Simulation summary

- MnV2O4 (Fd-3m): r2SCAN+U unit cell volume (Z = 8) 621.6 Å³